DFT results

r²SCAN run on NiRh₂Zn₃ intermetallic (space group P3̄m1) finished: Ni 3d contribution to N(EF) in states per eV per Ni atom = 0.53, Rh 4d contribution to N(EF) in states per eV per Rh atom = 0.64, Zn 3d contribution to N(EF) in states per eV per Zn atom = 0.016
PET-OMat-S (machine-learned potential) run on Mg2CdZn2Te5 (space group R3m) finished: lowest zone-center optical phonon frequency (negative if imaginary) = 21.51 cm-1, mean phonon thermal conductivity κph at a temperature of 300 K = 4.039 W/m·K, lattice contribution to the thermal conductivity normal to the c axis at room temperature = 4.557 W/m·K, direction-averaged lattice contribution to the thermal conductivity at room temperature with every element isotopically pure = 4.138 W/m·K
r²SCAN run on Ca₂Mg₃Ag₂ intermetallic (space group C2/m) finished: mean Bader atomic volume of calcium = 16.5 Å^3, mean Bader atomic volume of magnesium = 15.3 Å^3, mean Bader atomic volume of silver = 47.1 Å^3
r²SCAN run on Li₆RbSbO₆ (space group R3̄m) finished: zz component of the Rb electric-field-gradient tensor in its principal axis system = -5.88 ×10²¹ V/m², EFG asymmetry (Rb) = 0.00, Rb quadrupolar coupling magnitude = 19.0 MHz, highest-frequency Rb NQR line = 9.48 MHz, zz component of the Li electric-field-gradient tensor in its principal axis system = 0.22 ×10²¹ V/m², EFG asymmetry (Li) = 0.29
Boltzmann equation in the hybrid HSE06 run on Sc₃AsTe₃ (space group P2₁/m) finished: HSE06 BTE fraction of phonon thermal conductivity arising from intermode tunneling at room temperature = 3.56 %, mean relative phonon linewidth at room temperature (BTE, HSE06) = 1.31 %
HSE run on Ti2Ag (space group Fmmm) finished: DOS near EF (about ±0.4 eV) = 0.454 states/eV per atom
r²SCAN run on K2NiF4-type Ca₂SiO₄ (space group I4/mmm), at T = 300 K finished: median phonon MFP for thermal transport = 36 nm, median group velocity of heat-carrying phonons = 4.8 km s⁻¹, median τph (heat carriers) = 6.8 ps
GGA-PBEsol run on Pb4Fe3O8F (space group P4/mmm), at 3 GPa (remark: doubtful) finished: atomic volume = 13.1 Å³/atom
r²SCAN run on U3Pt3Sb4 (space group I-43d) finished: effective mass of electrons = 5.30 m₀
r²SCAN+rVV10 run on cesium protactinium selenide Cs₂PaSe₃ (space group Cmcm) finished: site-projected magnetic moment of Pa = 0.80 μ_B
r²SCAN+rVV10 shifted to the HSE06 gap run on Pa₃TeBr₇ (space group P3m1) finished: computed absorption onset relative to the band gap = 0.03 eV, photon energy at which the direct absorption coefficient reaches 10 μm⁻¹ = 0.94 eV, direct absorption coefficient at 589 nm = 13 per μm, ideal solar conversion efficiency of a 0.5 micron thick PV cell without phonon-assisted absorption = 20.4 %
r²SCAN run on Ti₃Sn intermetallic (space group Pm3̄m), substitutional Hf on the Sn site, 1 of 8 replaced finished: DOS near EF (about ±0.4 eV) = 1.292 states/eV per atom
r²SCAN+rVV10 shifted to the HSE06 gap run on RbPb2YCl8 (space group P2/m) finished: photon energy at which the direct absorption coefficient reaches 1 μm⁻¹ = 4.85 eV, computed absorption onset relative to the band gap = 0.46 eV, photon energy at which the direct absorption coefficient reaches 10 μm⁻¹ = 5.12 eV, direct absorption coefficient at 589 nm = 0.00 per μm, ideal solar conversion efficiency of a 0.5 micron thick PV cell without phonon-assisted absorption = 0.0 %
r²SCAN run on manganese cobalt boride MnCo₃B₄ (space group Pm) finished: second-order elastic constant C44 = 180 GPa, second-order elastic constant C55 = 135 GPa, second-order elastic constant C66 = 194 GPa, second-order elastic constant C15 = 8.2 GPa, second-order elastic constant C25 = 9.8 GPa, second-order elastic constant C35 = 7.3 GPa
r²SCAN+rVV10 run on Fm-3m LaP(100) on Ia-3 Gd2O3(110) finished: work per unit area to separate the interface into two free surfaces = 0.965 J/m^2, shortest nearest-neighbor distance across the interface = 2.27 angstrom, interface dipole potential = 1.17 eV
r²SCAN+rVV10 run on BaSb₂O₆(101̄1) (P3̄1m) on top of BiVO₄(010) (Pbcn) finished: work per unit area to separate the interface into two free surfaces = 0.905 J/m^2, shortest nearest-neighbor distance across the interface = 2.04 angstrom, interface dipole potential = -0.480 eV
HSE06+BSE run on MgCN₂ (space group Pnma), under 3 GPa finished: EB of the lowest-lying direct exciton = 1.233 eV, energy of the lowest optically active exciton = 5.011 eV, BSE refractive index at 589 nm = 1.913
r²SCAN with spin–orbit coupling run on barium silver antimonide BaAgSb (space group P6₃/mmc), electron transport (remark: The undoped crystal's own electrons and holes change the coefficient by 10 μV/K or more up to 10¹⁸ per cm³ at 300 K, up to 10¹⁹ at 600 K and up to 10²⁰ at 900 K, and the second set's often at heavier doping and lower temperature too. Those values, of which some even have their sign reversed, hang on the gap, and on giving electrons and holes the same relaxation time. r2SCAN usually makes a gap too narrow. HSE06 gives these bands a gap of 0.33 eV) finished: thermoelectric power (TEP) at room temperature with doping of 1e+18 per cubic centimetre = -233 μV K⁻¹, thermoelectric power (TEP) at room temperature with doping of 1e+19 per cubic centimetre = -290 μV K⁻¹, thermoelectric power (TEP) at room temperature with doping of 1e+20 per cubic centimetre = -121 μV K⁻¹, thermoelectric power (TEP) at room temperature with doping of 1e+21 per cubic centimetre = -45 μV K⁻¹
r²SCAN run on Zr₈RhPd₃ intermetallic (space group P4/mmm) finished: free-carrier plasma energy without interband screening = 3.97 eV, minimum unscreened plasma energy over polarizations = 3.00 eV, energy of the lowest-lying plasmon = 11.66 eV, Q_LSP (−ε′/ε″) at 633 nm = 0.18, solar absorptivity of the opaque material = 38 %, daylight transmittance of a 10 nm film = 18 %
r²SCAN run on CaAu₂In intermetallic (space group Fm3̄m) finished: free-carrier plasma energy without interband screening = 6.86 eV, energy of the lowest-lying plasmon = 3.67 eV, transparency bandwidth above the plasmon resonance = 0.00 eV, Q_LSP (−ε′/ε″) at 633 nm = 3.0, solar absorptivity of the opaque material = 17 %, daylight transmittance of a 10 nm film = 40 %
DFT-LDA run on indium aluminum antimonide In₂AlSb₃ (space group Imm2), (010) surface plane, 20.3 Å thick layer finished: surface ionization potential = 4.78 eV
r²SCAN run on titanium nickel silicide Ti₃Ni₁₂Si (space group P4/mmm) finished: real part of the dielectric function at 633 nm = -6.2, dielectric loss factor ε″ at 633 nm wavelength = 40
r²SCAN with spin–orbit coupling run on lithium phosphide Li₃P₇ (space group P2₁2₁2₁), holes finished: thermoelectric power (TEP) at room temperature with doping of 1e+18 per cubic centimetre = 579 μV K⁻¹, thermoelectric power (TEP) at room temperature with doping of 1e+19 per cubic centimetre = 382 μV K⁻¹, thermoelectric power (TEP) at room temperature with doping of 1e+20 per cubic centimetre = 193 μV K⁻¹, thermoelectric power (TEP) at room temperature with doping of 1e+21 per cubic centimetre = 51 μV K⁻¹
r²SCAN run on lithium tantalum oxide LiTa₃O₈ (space group C2/c) finished: energy separation ΔE to the next valence band = 0.01 eV
r²SCAN+rVV10 run on MgMn₄Sn intermetallic (space group F4̄3m) (remark: doubtful: a missing or small moment may come from starting with too little spin, or none) finished: E_form = 0.47 eV per atom
r²SCAN+U run on rubidium cobalt vanadium fluoride RbCoVF₆ (space group C2/c) finished: zz component of the Rb electric-field-gradient tensor in its principal axis system = -0.88 ×10²¹ V/m², EFG asymmetry (Rb) = 0.19, Rb quadrupolar coupling magnitude = 2.83 MHz, highest-frequency Rb NQR line = 1.42 MHz, zz component of the Co electric-field-gradient tensor in its principal axis system = 9.41 ×10²¹ V/m², EFG asymmetry (Co) = 0.48
r²SCAN with HSE06 band edges run on BeSiAsP (space group Cc), substitutional Al on the Be site, at the allowed chemical potentials that minimize its formation energy finished: energy of defect formation with the Fermi level at the gap centre = 0.45 eV
r²SCAN run on ScV2Pd9 (space group P4/mmm) finished: maximum ρλ over the transport axes = 64.3 ×10⁻¹⁶ Ω m²
r²SCAN+rVV10 run on rhenium oxide Re₂O₇ (space group P2₁2₁2₁) finished: effective hole mass for density of states calculations = 12 m₀, effective density of states in the valence band at room temperature = 9.9e+20 cm⁻³, energy separation ΔE to the next valence band = 0.00 eV
r²SCAN run on V₉Nb₂ intermetallic (space group C2/m), under 3 GPa finished: largest Nb–ligand distance in the first coordination shell = 2.669 angstrom, ΔV/V = -1.551 %
HSE06 with spin–orbit coupling run on rock-salt BiY (space group Fm3̄m), holes finished: thermoelectric power (TEP) at room temperature with doping of 1e+18 per cubic centimetre = -7 μV K⁻¹, thermoelectric power (TEP) at room temperature with doping of 1e+19 per cubic centimetre = -7 μV K⁻¹, thermoelectric power (TEP) at room temperature with doping of 1e+20 per cubic centimetre = -6 μV K⁻¹, thermoelectric power (TEP) at room temperature with doping of 1e+21 per cubic centimetre = -1 μV K⁻¹
r²SCAN run on palladium indium silicide Pd₇InSi₂ (space group I4/mmm) finished: real part of the dielectric function at 633 nm = -6.5, dielectric loss factor ε″ at 633 nm wavelength = 19